| Compound | Space group | Theory | Occupied Ti 3d band center relative to the valence band maximum [eV] | 4p-projected electron count per Se site in the occupied bands | Occupied Se 4p band center relative to the valence band maximum [eV] |
|---|---|---|---|---|---|
| TiInCoSe₃ | P2₁/m, #11 | r2SCAN | -2.50 | 4.6 | -3.38 |